Crystal  Space group  Functional  Result
CH7N7O4  Pc  r2SCAN+D3(BJ)  cell volume 339.4 Å³; number of formula units Z 2; volume per atom 8.932 Å³
NbNi12Sb3  P4/mmm  r²SCAN  unit cell volume 199.7 Å³; number of formula units Z 1
Mo2FeB  Cmcm  PBE  unit cell volume 190.6 Å³; number of atoms in the cell 16; volume per atom 11.91 Å³
ordered WSe1.5Te0.5  P-6m2  rev-vdW-DF2  unit cell volume (12 atoms) 261.0 Å³
ThOBr  P4/nmm  r2SCAN+rVV10  volume of the conventional unit cell 127.3 Å³; number of formula units Z 2
Th3IrBe2Al3  P-62m  r²SCAN  unit cell volume (9 atoms) 181.8 Å³
C8H6O4  P-1  rev-vdW-DF2  conventional cell volume 337.9 Å³; number of formula units Z 2
InV3O9  C2/c  r²SCAN  cell volume V (Z = 4) 870.0 Å³
Y2TaNbN4O2  Pm  HSE12+SOC  unit cell volume 128.7 Å³; number of atoms in the cell 10; volume per atom 12.87 Å³
BaGaSi  P-6m2  PBEsol  unit cell volume 77.48 Å³; number of atoms in the cell 3
CaHg2O2  C2/m  r²SCAN  volume of the conventional unit cell (20 atoms) 376.8 Å³
columbite titanium dioxide  -  Buckingham (force field)  cell volume (12 atoms) 120.1 Å³